Computed values

Compound, Symmetry, System, Theory, Basal-plane ρe-ph at 300 K [μΩ·cm], 300 K lattice-scattering resistivity along c [μΩ·cm], Electron-phonon mass enhancement parameter λ, 300 K electron mean free path [nm]
tetragonal LaV2Si2C, P4/mmm, in the unit cell of LaMo2Si2C, r2SCAN, 65.77, 59.45, 0.317, 4.972
HfRu2Si2, I4/mmm, -, r2SCAN, 26.54, 14.11, 0.438, 6.700
V2ZnN, P63/mmc, on the lattice of Ti2ZnN, r2SCAN, 49.60, 52.21, 0.515, 2.908
Cu2Al3, P-3m1, -, r2SCAN, 6.140, 7.600, 0.227, 22.43